DFT results

Q: What does r²SCAN with HSE06 band edges give for a substitutional chlorine impurity at the oxygen site (ClO) in AgIrS₂O₈ [C2/m, monoclinic] (8j site at (0.02, 0.26, 0.29), most favorable growth conditions for the defect) (remark: further charges may be stable)?
A: The defect formation energy at mid-gap is 2.05 eV.

Q: What does r²SCAN+D4 give for Na2WO4 [Fd-3m]?
A: The low-frequency dielectric constant is 5.5.
Experimentally, Na2WO4 (Fd-3m) has a static permittivity of 5.8 (ceramic, microwave frequency, cold sintered, >92% dense).

Q: What does DFT (r2SCAN) give for CuPd₁₄W [P4/mmm, tetragonal]?
A: The volume-normalised absorption cross-section of a small spherical particle in water over 400–700 nm is 13 μm²/μm³ and the volume-normalised absorption cross-section of a small spherical particle in water over 700–1350 nm is 2.6 μm²/μm³.

Task: estimate the r²SCAN+rVV10 result for BaMg5Bi4 [P-3m1].
Answer: elastic tensor component C11 66.0 GPa, elastic tensor component C12 32.1 GPa, elastic tensor component C13 21.2 GPa, elastic tensor component C33 72.8 GPa, elastic tensor component C44 17.2 GPa and elastic tensor component C14 -3.2 GPa

Q: What does DFT (r2SCAN) give for Zn3MnSe4 [P-43m] (at 300 K)?
A: The median mean free path of heat-carrying phonons is 120 nm, the median speed of heat-carrying phonons is 1.9 km s⁻¹ and the median τ of heat-carrying phonons is 61 ps.

Q: What does DFT (r2SCAN) give for Al2AuCu9 [P-3m1]?
A: The atomic volume is 12.5 Å^3/atom.

Task: estimate the rVV10 result for Zr₂TeSe₆ [C2/m, monoclinic].
Answer: calculated band gap Eg 0.55 eV

Task: estimate the r²SCAN+rVV10 result for AuAg₃Pd₄ [R3̄m, rhombohedral] (remark: doubtful: it includes the strain energy of another functional's geometry).
Answer: PdAg–PdAu mixing energy (R3̄m endmembers as reference) -14.60 meV atom⁻¹

Task: estimate the PET-OMAD-S+D3(BJ) (machine-learned potential) result for Sr4As2HBr [R-3m].
Answer: atomic volume 27.3 Å^3/atom

Q: What does r²SCAN shifted to the HSE06 gap give for Sm₂Si₂O₇ [P2₁/c, monoclinic]?
A: The long-wavelength refractive index is 1.81, the clamped-ion dielectric permittivity ε(∞) is 3.27, the index of refraction at 589 nm is 1.83, the static electronic birefringence is 0.025, the 589 nm birefringence is 0.026 and the Abbe number is 62.
When Sm2Si2O7 (phase not stated) is measured, the refractive index is 1.775 (at 589 nm, greatest principal value).

Task: estimate the DFT (r2SCAN) result for the 1L WSe₂–Y₂Zr₂O₇ interface (remark: a learned potential made the glass; this method failed its lab check).
Answer: density ρ of the insulating film 5.109 g/cm3 and ε∞ of the gate dielectric 4.062

Task: estimate the HSEsol result for Nb₆Al₂O₁₁ [P3̄m1, trigonal].
Answer: calculated band gap Eg 1.66 eV

Task: estimate the DFT (r2SCAN) result for AlGaO₃ [Pna2₁, orthorhombic].
Answer: Ga-projected mean phonon frequency 254 cm-1, Al-projected mean phonon frequency 408 cm-1 and O-projected mean phonon frequency 510 cm-1

Q: What does r²SCAN+rVV10 give for Ca₂Ba₃As₃(112̄0) [P6₃/mcm, hexagonal]?
A: The E_surf is 0.64 J/m^2.

Task: estimate the r²SCAN with HSE06 band edges result for a hydrogen interstitial defect (Hᵢ) in hexagonal MgRbF₃.
Answer: emission linewidth at 300 K for hole capture by the -1 charge state 0.96 eV

Task: estimate the DFT (r2SCAN) result for InCo₂FeC [P4/mmm, tetragonal].
Answer: electric field gradient Vzz at Fe -12.9 ×10²¹ V/m², asymmetry parameter of the electric field gradient at Fe 0.00, electric field gradient Vzz at Co 3.06 ×10²¹ V/m², asymmetry parameter of the electric field gradient at Co 0.83, Co quadrupolar coupling magnitude 31.1 MHz and highest NQR transition frequency for Co 6.17 MHz

Q: What does DFT (r2SCAN) give for Ni₃Co₂Ti₄ [C2/m, monoclinic]?
A: The elastic tensor component C46 is -3.1 GPa.

Q: What does DFT (LDA) give for CdSn₄S₄Te [I4/m, tetragonal]?
A: The calculated band gap Eg is 0.00 eV.

Task: estimate the r²SCAN and r²SCAN+rVV10 result for Rb2SiS3 [C2/m].
Answer: low-frequency dielectric constant 6.5

Q: What does DFT (r2SCAN) give for SnInMn₂Ti₄(100) [P4̄m2, tetragonal]?
A: The E_surf is 1.42 J/m^2.

Task: estimate the DFT (r2SCAN) result for Ni₅SbAs [P4/mmm, tetragonal].
Answer: ⟨q_Bader⟩(Ni) 0.00 e, ⟨q_Bader⟩(Sb) 0.25 e and ⟨q_Bader⟩(As) -0.26 e

Task: estimate the r²SCAN+U result for Co₃O₇P [R3m, rhombohedral].
Answer: density of states effective mass for electrons 22 m_0, conduction-band effective DOS at 300 K 2.5e+21 per cm³, separation between the lowest conduction band and the next one of the same spin 0.03 eV, effective mass of a hole (m*h) 6.7 m_0, hole DOS mass mdh 6.4 m_0 and hole effective density of states (Nv) at 300 K 4e+20 per cm³

Q: What does diffusion Monte Carlo on cohesion (with LDA's fixed nodes, against r²SCAN) give for MgBaO₂ [P3₁21, trigonal]?
A: The ΔE_coh (DMC − DFT) is -0.15 eV per atom.

Q: What does DFT (r2SCAN) give for Hf2AsP [P63/mmc]?
A: The ρa(300 K) is 22 μΩ cm and the resistivity ρc at T = 300 K is 36 μΩ cm.

Task: estimate the DFT (r2SCAN) result for WCrFeAl [F-43m].
Answer: W 5d projected DOS at the Fermi level (states/eV per W atom) 0.27, Cr 3d projected DOS at the Fermi level (states/eV per Cr atom) 0.81, Fe 3d projected DOS at the Fermi level (states/eV per Fe atom) 0.67 and Al 3p projected DOS at the Fermi level (states/eV per Al atom) 0.063

Q: What does DFT (r2SCAN) give for NbO2 [P21/c] (remark: may be too low, without LO-TO splitting)?
A: The upper limit of the phonon spectrum is 667 cm-1.

Task: estimate the DFT (r2SCAN) result for AgAsSe [Pnma, orthorhombic].
Answer: density ρ 5.655 g/cm3, average nearest-neighbor distance 2.440 Å, unit-cell edge length a 12.38 Å, unit cell dimension b 4.011 Å, c 6.190 Å and mean distance between the arsenic site and the 4 closest atoms 2.520 Å

Task: estimate the hybrid DFT (HSE06) result for zinc blende ZnS [F4̄3m, cubic] (wavelength: 193).
Answer: 193 nm refractive index calculated with the HSE06 hybrid functional 2.95 and HSE06 birefringence at 193 nm 0.000

Q: What does DFT (r2SCAN) give for Nowotny–Juza ZnLiN (at a temperature of 300 K)?
A: The percentage ratio of third-order to harmonic forces under classical thermal sampling is 20, the percentage contribution of four-phonon processes to the scattering of heat-carrying phonons is 16 and the percent of lattice heat conduction due to interband phonon tunneling is 2.

Task: estimate the PET-OMAD-S (machine-learned potential) result for HfZrTiS2Se4 [Cm] (remark: doubtful: it includes the strain energy of another functional's geometry).
Answer: formation enthalpy -1.34 eV per atom

Task: estimate the hybrid DFT (HSE06) result for CdZn₂W₃Ge₆ [Fmmm, orthorhombic].
Answer: calculated band gap Eg 0.00 eV

Task: estimate the MS0 result for CuNiLaCa(010) [Amm2, orthorhombic] (5.9-Å-thick slab).
Answer: mean density of states in a window of roughly ±0.2 eV centred on EF 0.842 states/eV per atom